Computed values

## hexagonal BaGa(BO3)F2 [P6_3/m], Si_Ga, growth conditions most conducive to defect formation
r2SCAN with HSE06 band edges results
E_f(q = +1, EF = E_VBM): -3.69 eV
E_f(q = 0, EF = E_VBM): 2.48 eV
E_f(q = -1, EF = E_VBM): 8.82 eV

## orthorhombic BeSnAsP [I2_12_12_1], V_Sn, growth conditions most conducive to defect formation
r2SCAN with HSE06 band edges results
E_f(q = -4, EF = E_VBM): 8.02 eV